First-principles data

1. MnFe2Sb3 (P6_3/mcm): DFT (r2SCAN) (remark: not an altermagnet) current spin polarization along the optimal direction 0.00 %, largest altermagnetic splitting between spin-up and spin-down bands 0.00 eV, average AM spin splitting 0.000 eV
2. Fe2O(AsO4) (P2/c): r2SCAN+U current spin polarization along the optimal direction 0.00 %, largest altermagnetic splitting between spin-up and spin-down bands 0.00 eV, average AM spin splitting 0.000 eV, energy gain of the most stable altermagnetic configuration over the lowest non-altermagnetic one 0.0 meV per magnetic atom
3. Y4Co3Ni (Cc): DFT (r2SCAN) (remark: not an altermagnet, but too close in energy to one to be ranked) current spin polarization along the optimal direction 0.00 %, largest altermagnetic splitting between spin-up and spin-down bands 0.00 eV, average AM spin splitting 0.000 eV